DFT results

Calculations on C10H17NO5S in C2 with hybrid DFT (HSE06) yield a calculated band gap of 5.21 eV. Calculations on Pt2Cu2P in Ccc2 with DFT (r2SCAN) yield an absorption of a small sphere in water (400 to 700 nm) of 12 μm²/μm³ and an absorption of a small sphere in water (700 to 1350 nm) of 6.2 μm²/μm³. With r²SCAN+rVV10, we obtain for Zr3Ag4Zn2 (101) in Cccm a surface energy of 1.73 J/m2. With DFT (PBEsol), we obtain for Mo2Ru3Ag3 in Amm2 a lowest optical phonon at the zone centre (negative if imaginary) of 97.06 cm⁻¹, an electron-phonon coupling constant λ of 0.446 and an electrons' mean free path at 300 K of 3.375 nm.